ordered Sn₀.₅Ge₀.₅Pb₂ [No. 164], at 1 GPa; DFT-HSE06; computed band gap: 0.0 eV
Cs₂In₃ [No. 139], holes; r2SCAN + SOC (remark: The undoped crystal's own electrons and holes change the coefficient by 10 μV/K or more up to 10²⁰ per cm³ at 300 K, up to 10²⁰ at 600 K and up to 10²⁰ at 900 K, and the second set's often at heavier doping and lower temperature too. Those values, of which some even have their sign reversed, hang on the overlap, and on giving electrons and holes the same relaxation time. r2SCAN can close a real gap. HSE06 gives these bands a gap of 0.16 eV); max. power factor/τ (T = 300 K): 4.1 ×10¹⁰ W/(m K² s); max. power factor/τ (T = 600 K): 6.7 ×10¹⁰ W/(m K² s); max. power factor/τ (T = 900 K): 12 ×10¹⁰ W/(m K² s)
ordered Ba₀.₂₅Sr₀.₇₅O [No. 65]; DFT-r2SCAN; Pugh's ductility index (B/G): 1.69; P-wave velocity VP: 5.45 km s⁻¹; vt: 3.13 km s⁻¹; average sound velocity: 3.48 km s⁻¹; Debye temp.: 394 K; minimum lattice thermal conductivity: 0.94 W m⁻¹ K⁻¹
TmTl (110) covered by MnIr (110), lattice match 4; r2SCAN+rVV10; work of interfacial separation: 3.31 J/m²; closest atomic contact across the interface: 2.64 Å; work function of MnIr minus that of TmTl: 1.12 eV
AgScS₂ [No. 164], N substituting for S; r2SCAN with HSE06 band edges; E(0/-1) - E_VBM: 0.01 eV; E_CBM - E(0/-1): 1.92 eV
BaIr₂Si₂ [No. 70]; DFT-r2SCAN; EFG tensor eigenvalue Vzz for Ba: 11.5 ×10²¹ V/m²; η of the EFG at Ba: 0.56; Ba quadrupolar coupling constant CQ (absolute value): 65.7 MHz; highest ν_NQR(Ba): 34.6 MHz; EFG tensor eigenvalue Vzz for Si: 5.05 ×10²¹ V/m²; η of the EFG at Si: 0.60
K2HgCdBr6 [R3]; r2SCAN+rVV10 shifted to the HSE06 gap; computed absorption onset energy minus bandgap: 0.55 eV; direct optical absorption onset E_onset at 10 μm⁻¹: 2.92 eV; linear absorption coefficient (direct transitions, 589 nm): 0.017 per μm; ideal solar conversion efficiency of a 0.5 micron thick PV cell without phonon-assisted absorption: 11.6 %
BaMg₃GeN₄ [No. 8]; r2SCANh; V/N: 14 Å³ per atom
Ca₅Pd₂Au₂ [No. 64]; DFT-r2SCAN; Pd–Pd nearest-neighbor distance: 2.73 Å; dNN(Ca–Au): 3.04 Å; dNN(Ca–Pd): 3.06 Å
La₃Al₂Si₂ [No. 71]; DFT-r2SCAN; magnetization M: 0.0 μ_B/atom
LaCu₄Au₈ [No. 139]; DFT-r2SCAN; bulk modulus B0: 133 GPa
Hf₂CuAs [No. 11]; DFT-r2SCAN; Hf 5d PDOS per atom integrated over occupied states: 3.2; Hf 5d-band center vs. EF (occupied states): -2.26 eV; Cu 3d PDOS per atom integrated over occupied states: 9.6; Cu 3d-band center vs. EF (occupied states): -3.84 eV; As 4s PDOS per atom integrated over occupied states: 1.5; As 4s-band center vs. EF (occupied states): -12.44 eV
CaPu₂F₁₁ [No. 72]; r2SCAN+U; Pu 6d PDOS per atom integrated over occupied states: 1.1; Pu 6d-band center vs. EF (occupied states): -3.93 eV; Pu 5f PDOS per atom integrated over occupied states: 4.5; Pu 5f-band center vs. EF (occupied states): -1.84 eV; F 2p PDOS per atom integrated over occupied states: 5.5; F 2p-band center vs. EF (occupied states): -3.01 eV
MoSe₂ (0001) covered by Er₂O₂Se (0001); r2SCAN+rVV10; work of interfacial separation: 0.38 J/m²; closest atomic contact across the interface: 3.09 Å; dipole potential step across the interface: 0.05 eV
BaMn2V2O8 [I41/acd], at 300 K; r2SCAN+U; 100 × F_cubic/F_harmonic at classical thermal displacements: 15; percent of heat-carrying phonon scattering due to four-phonon processes: 7; coherence contribution to lattice thermal conductivity in percent: 29
PtF₄ (110) covered by Ag₂ZnSiO₄ (010); r2SCAN+rVV10; work of interfacial separation: 1.47 J/m²; closest atomic contact across the interface: 2.06 Å; dipole potential step across the interface: -1.67 eV